With r2SCAN, we obtain for orthorhombic CuPdSbSe3 (P212121) an electron mass parallel to the b-axis of 0.37 m_e, an a-axis electron effective mass of 0.40 m_e and an effective mass of electrons along the crystallographic c axis of 0.95 m_e.
With r2SCAN, we obtain for AgAsO3 (C2/c) a m_e* (29° from c*) of 0.33 m_e, an electron mass parallel to the b-axis of 0.41 m_e and an electron effective mass along an axis tilted 6 degrees from [10−1] of 0.45 m_e.
Calculations on monoclinic Tl2Ge2Se5 (C2/c) with r2SCAN+rVV10 yield an effective mass of electrons at an angle of 2° to the normal of the (100) plane of 0.82 m_e, an electron mass parallel to the b-axis of 0.87 m_e and an electron effective mass in a direction tilted 2 degrees from the c axis of 2.0 m_e.
With r2SCAN, we obtain for CdZn(SCN)4 (I-4) an ab-plane effective electron mass of 3.0 m_e and an effective mass of electrons along the crystallographic c axis of 3.2 m_e.
With r2SCAN+rVV10, we obtain for monoclinic RbKMnSe2S (C2/m) an electron mass parallel to the b-axis of 1.5 m_e, a m_e* (21° from c*) of 16 m_e and an electron effective mass along an axis tilted 3 degrees from [10−1] of 40 m_e.
With r2SCAN, we obtain for Na4RuN3 (Cc) an a-axis electron effective mass of 5.3 m_e and an electron mass parallel to the b-axis of 14 m_e.
Calculations on LiCr2TiO6 (P1) with r2SCAN+U yield an electron effective mass along an axis tilted 12 degrees from [011] of 5.3 m_e, an electron effective mass along an axis tilted 18 degrees from [01−1] of 9.4 m_e and an effective mass of electrons at an angle of 12° to the normal of the (100) plane of 16 m_e.
With r2SCAN+U, we obtain for orthorhombic Zn(VO)2(PO4)2 (Fdd2) an a-axis electron effective mass of 1.3 m_e and an effective mass of electrons along the crystallographic c axis of 3.0 m_e.
Calculations on orthorhombic LaIrSe3 (Pnma) with r2SCAN yield an electron mass parallel to the b-axis of 0.41 m_e, an a-axis electron effective mass of 0.84 m_e and an effective mass of electrons along the crystallographic c axis of 1.3 m_e.
With r2SCAN+rVV10, we obtain for triclinic TlUH2F8 (P-1) an electron effective mass in a direction tilted 3 degrees from the c axis of 34 m_e.
Calculations on monoclinic K3CdF7 (Cm) with r2SCAN yield an effective mass of electrons at an angle of 7° to the normal of the (100) plane of 7.3 m_e and an electron effective mass in a direction tilted 7 degrees from the c axis of 45 m_e.
Calculations on monoclinic LiZrO(PO4) (C2/c) with r2SCAN yield an electron mass parallel to the b-axis of 1.5 m_e, an electron effective mass along an axis tilted 9 degrees from [10−1] of 1.8 m_e and an electron effective mass along an axis tilted 9 degrees from [101] of 4.5 m_e.